DFT results

Formula & Symmetry & Functional & Remark & Result \\
\hline
VFe4Pd & F-43m & rev-vdW-DF2 & doubtful & unit cell volume (Z = 4) 287.8 Å³ \\
TlCd₂AuS₄ & I4/m & r2SCAN & - & unit cell volume 380.3 Å³; number of atoms in the cell 16 \\